Calculated properties

Crystal  Symmetry  System  Method  Remark  Electronic thermal conductivity κ_e in the paramagnetic state at 600 K from DMFT [W/(m·K)]
LaCoGe (lanthanum cobalt germanide)  P6̄2m  u: 5.2, j: 0.65, double counting: fixed, bands: r2scan, kelvin: 600  r2SCAN+DMFT at 600 K with U = 5.2 eV, J = 0.65 eV and a fixed double counting  with mostly assumed scattering  9.8